First-principles data

formula	space group	method	result
Ca2Ge	Fm-3m	DFT-r2SCAN	mean Bader effective charge Q_B of Ca 1.34 e; mean Bader effective charge Q_B of Ge -2.67 e
Ba2Ag3ZnBi4	P-4m2	r²SCAN+rVV10	mean Bader effective charge Q_B of Ba 1.32 e; mean Bader effective charge Q_B of Ag -0.30 e; mean Bader effective charge Q_B of Zn 0.16 e; mean Bader effective charge Q_B of Bi -0.48 e